{"compound": "strontium iridium germanide SrIrGe3", "space_group": "No. 107", "system": "constrained to the SrNiGe3 lattice", "method": "r2SCAN", "resistivity from phonons at 300 K (in the basal plane) [μΩ cm]": 27.07, "resistivity from phonons at 300 K (along c) [μΩ cm]": 18.15, "electron-phonon coupling constant λ": 0.378, "electrons' mean free path at 300 K [nm]": 9.326}
{"compound": "lanthanum germanide LaGe2", "space_group": "No. 166", "measured": "LaGe2 (phase not stated): resistivity 87 μΩ cm (298 K)", "method": "PBEsol", "resistivity from phonons at 300 K (in the basal plane) [μΩ cm]": 29.16, "resistivity from phonons at 300 K (along c) [μΩ cm]": 54.32, "electron-phonon coupling constant λ": 0.400, "electrons' mean free path at 300 K [nm]": 5.090}
{"compound": "titanium carbide Ti2C", "space_group": "No. 162", "method": "PBEsol", "remark": "doubtful", "resistivity from phonons at 300 K (in the basal plane) [μΩ cm]": 153.9, "resistivity from phonons at 300 K (along c) [μΩ cm]": 170.2, "electron-phonon coupling constant λ": 1.224, "electrons' mean free path at 300 K [nm]": 1.459}
{"compound": "ZrAg5", "space_group": "P4/mmm", "method": "r2SCAN", "resistivity from phonons at 300 K (in the basal plane) [μΩ cm]": 16.86, "resistivity from phonons at 300 K (along c) [μΩ cm]": 28.40, "electron-phonon coupling constant λ": 0.585, "electrons' mean free path at 300 K [nm]": 8.997}
{"compound": "fcc Ca", "space_group": "No. 225", "system": "+1.5% uniaxial strain parallel to [111]", "measured": "unstrained Ca (Fm-3m): resistivity 3.43 μΩ cm (293 K)", "method": "r2SCAN", "resistivity from phonons at 300 K (in the basal plane) [μΩ cm]": 5.792, "resistivity from phonons at 300 K (along c) [μΩ cm]": 6.074, "electron-phonon coupling constant λ": 0.128, "electrons' mean free path at 300 K [nm]": 23.32}
{"compound": "CaPtNiGa2", "space_group": "I-4m2", "method": "r2SCAN", "resistivity from phonons at 300 K (in the basal plane) [μΩ cm]": 23.90, "resistivity from phonons at 300 K (along c) [μΩ cm]": 16.13, "electron-phonon coupling constant λ": 0.323, "electrons' mean free path at 300 K [nm]": 7.916}